{"formula": "Sr2CO4", "sg": "Pnma", "xc": "r2SCAN", "volume of the conventional unit cell (Z = 4) [Å³]": 336.6}
{"formula": "W", "xc": "r2SCAN", "conventional cell volume [Å³]": 31.81, "number of atoms in the cell": 2}
{"formula": "intermetallic CoAu3Al4", "sg": "P-3m1", "xc": "HSE06", "conventional cell volume (8 atoms) [Å³]": 136.2}
{"formula": "cubic CsPbBr3", "sg": "Pm-3m", "xc": "r2SCAN+rVV10", "cell volume V [Å³]": 203.6, "number of formula units Z": 1}
{"formula": "In4C3PH11F12", "sg": "Cm", "xc": "r2SCAN", "cell volume V [Å³]": 712.4, "number of formula units Z": 2}
{"formula": "Bi2Ge2O7", "sg": "C2/m", "xc": "WC", "conventional cell volume (22 atoms) [Å³]": 327.2, "volume per atom [Å³]": 14.87}
{"formula": "sodium rhenium oxide Na5ReO6", "sg": "C2/m", "xc": "r2SCAN", "conventional cell volume [Å³]": 283.9, "number of atoms in the cell": 24, "volume per atom [Å³]": 11.83}
{"formula": "intermetallic FeNi2Zn", "sg": "Pmmm", "xc": "PBEsol", "volume of the conventional unit cell [Å³]": 44.74, "number of atoms in the cell": 4}
{"formula": "Ba2LuO5", "sg": "P21/c", "xc": "r2SCAN", "unit cell volume [Å³]": 545.9, "number of atoms in the cell": 32, "volume per atom [Å³]": 17.06}
{"formula": "intermetallic HoAu2", "sg": "I4/mmm", "xc": "HSE06", "unit cell volume (Z = 2) [Å³]": 123.2}
{"formula": "MnCoPt3Ni3", "sg": "P-4m2", "xc": "LDA", "unit cell volume (8 atoms) [Å³]": 96.55}
{"formula": "intermetallic MnPd3PtNi3", "sg": "P-4m2", "xc": "PET-OMat-S (machine-learned potential)", "unit cell volume [Å³]": 108.2, "number of formula units Z": 1}
{"formula": "cesium rubidium bromide CsRbBr2", "sg": "P4/mmm", "xc": "PET-OMAD-S (machine-learned potential)", "cell volume V (4 atoms) [Å³]": 174.3, "volume per atom [Å³]": 43.58}
{"formula": "zinc-blende BP", "sg": "F-43m", "xc": "optB88-vdW", "unit cell volume (8 atoms) [Å³]": 94.56, "volume per atom [Å³]": 11.82}
{"formula": "rubidium bismuth zinc fluoride RbBiZnF6", "sg": "P-31c", "xc": "r2SCAN", "unit cell volume [Å³]": 344.0, "number of formula units Z": 2, "volume per atom [Å³]": 19.11}
{"formula": "intermetallic LaPdZn", "sg": "Pnma", "xc": "PET-MAD-S 1.6 (machine-learned potential)", "unit-cell volume (12 atoms) [Å³]": 257.9}
{"formula": "BGdN2", "sg": "R-3c", "xc": "PBE+U", "conventional cell volume (hexagonal axes) [Å³]": 842.4, "number of formula units Z": 18}
{"formula": "CaSnSe3", "sg": "Pnma", "xc": "PET-OMat-S+D3(BJ) (machine-learned potential)", "unit cell volume (20 atoms) [Å³]": 508.6}
{"formula": "scandium telluride Sc8Te", "sg": "I4/mmm", "xc": "r2SCAN", "conventional cell volume (18 atoms) [Å³]": 432.9, "volume per atom [Å³]": 24.05}
{"formula": "intermetallic PtAu4Cu3", "sg": "Pmmm", "xc": "PET-OMat-S (machine-learned potential)", "unit cell volume (Z = 1) [Å³]": 123.6}
{"formula": "Bi2SiO5", "sg": "Cmc21", "xc": "MACE-MPA-0 (machine-learned potential)", "cell volume [Å³]": 466.0, "number of atoms in the cell": 32, "volume per atom [Å³]": 14.56}
{"formula": "radium gadolinium copper sulfide RaGdCuS3", "sg": "Cmcm", "xc": "r2SCAN", "unit cell volume (24 atoms) [Å³]": 584.9}
{"formula": "Be2CdS2Se", "sg": "R3m", "xc": "PET-OMAD-S (machine-learned potential)", "volume of the unit cell (hexagonal axes) [Å³]": 326.8, "number of atoms in the cell": 18}
{"formula": "scandium gallium nitride Sc2GaN3", "sg": "P-3m1", "xc": "MACE-MPA-0 (machine-learned potential)", "volume of the unit cell [Å³]": 65.15, "number of formula units Z": 1}
{"formula": "Au2CuGa3Sn3Zr3", "sg": "P-1", "xc": "HSE06", "unit cell volume [Å³]": 225.7, "number of formula units Z": 1}
{"formula": "antiperovskite HNa3Te", "xc": "r2SCAN", "volume of the unit cell [Å³]": 105.2, "number of atoms in the cell": 5}
{"formula": "zinc-blende SiSn", "xc": "GFN1-xTB (tight binding)", "conventional cell volume [Å³]": 219.5, "number of formula units Z": 4, "volume per atom [Å³]": 27.44}
{"formula": "indium vanadium oxide InVO3", "sg": "R-3", "xc": "PBEsol", "unit-cell volume (hexagonal axes) [Å³]": 719.0, "number of formula units Z": 6}
{"formula": "CdO2S2Sr2Zn", "sg": "P3m1", "xc": "HSEsol", "unit cell volume [Å³]": 158.3, "number of formula units Z": 1}
{"formula": "Ti4Nb3MoFe4", "sg": "P2/m", "xc": "MACE-MPA-0 (machine-learned potential)", "unit cell volume [Å³]": 184.9, "number of atoms in the cell": 12, "volume per atom [Å³]": 15.40}
{"formula": "Cr2AlB6", "sg": "P6/mmm", "xc": "r2SCAN", "unit-cell volume [Å³]": 71.01, "number of formula units Z": 1, "volume per atom [Å³]": 7.890}
{"formula": "Sr2SnO2SeS", "sg": "Cm", "xc": "PET-OMAD-S (machine-learned potential)", "conventional cell volume (Z = 2) [Å³]": 285.1}